Compound & Method & Remark & Total thermal conductivity κ at 300 K [W m-1 K-1] & Electronic thermal conductivity at 300 K [W m-1 K-1] & Lattice thermal conductivity at 300 K [W m-1 K-1] \\
\hline
non-crystalline Ni$_{62}$Si$_{13}$Zr$_{25}$ & r2SCAN & a learned potential made the glass; this method failed its lab check & 4.86 & 4.15 & 0.71 \\
non-crystalline B$_{36}$Ni$_{64}$ & r2SCAN & a learned potential made the glass; this method failed its lab check & 6.07 & 5.15 & 0.93 \\
non-crystalline Hf$_{11}$Ni$_8$Si$_6$W$_{75}$ & r2SCAN & a learned potential made the glass; some cells are partly ordered; this method failed its lab check & 5.26 & 4.71 & 0.54 \\
amorphous Zr80Ti20 & r2SCAN & a learned potential made the glass; this method failed its lab check & 5.61 & 5.00 & 0.62 \\
non-crystalline B$_{24}$W$_{76}$ & r2SCAN & a learned potential made the glass; this method failed its lab check & 5.20 & 4.64 & 0.57 \\
Zr$_{0.5}$W$_{0.1}$N$_{0.4}$ glass & r2SCAN & a learned potential made the glass; some cells are partly ordered; this method failed its lab check & 3.04 & 2.45 & 0.59 \\